First-principles data

Q: What does DFT (r2SCAN) give for DyKGe2O6 in C2/c, No. 15?
A: The unit cell volume is 574.8 Å³ and the number of formula units Z is 4.

Task: estimate the r2SCAN+U result for the magnesium manganese oxide Mg4Mn9O13 in R3m, No. 160.
Answer: cell volume (hexagonal axes, Z = 3) 815.9 Å³

Q: What does DFT (PBEsol) give for Ca5In4Al in P4/mmm?
A: The unit cell volume is 268.3 Å³, the number of atoms in the cell is 10 and the volume per atom is 26.83 Å³.

Task: estimate the PET-OMat-S (machine-learned potential) result for Ga3InSbAs3 in Pm, No. 6.
Answer: unit-cell volume 214.8 Å³ and number of formula units Z 1